Mo1 Ni2 Ru2 Si6 Ta1 (#8), +2% [001] uniaxial strain by r²SCAN => longest Ru–neighbour distance in the first coordination sphere 2.534 Å, average strain perpendicular to the loading direction -0.825 %